Simulation summary

crystal	space group	method	result
Cu2ZnIn2Se3S2	Cm, No. 8	DFT-HSE06	conventional cell volume 463.4 Å³; number of atoms in the cell 20
Mg2LaPt	Cmcm, No. 63	DFT-PBEsol	conventional cell volume (Z = 4) 365.2 Å³
Gd3S2F4	I4/mmm, No. 139	PET-OMat-S (machine-learned potential)	conventional cell volume (Z = 2) 304.5 Å³
NaMn2O4	P2/m, No. 10	r2SCAN+U	conventional cell volume 85.61 Å³; number of formula units Z 1; volume per atom 12.23 Å³
GdBi15Te15Se16S	P1, No. 1	r2SCAN+rVV10	conventional cell volume 1491 Å³; number of formula units Z 1
ScSbSe3	P2_1/m, No. 11	r2SCAN+rVV10	conventional cell volume (Z = 2) 263.2 Å³; volume per atom 26.32 Å³
InAs	Immm, No. 71	PBE+D4	conventional cell volume 92.10 Å³; number of atoms in the cell 4
ZrTi2Te6	P-31m, No. 162	r2SCAN+rVV10	conventional cell volume 256.7 Å³; number of atoms in the cell 9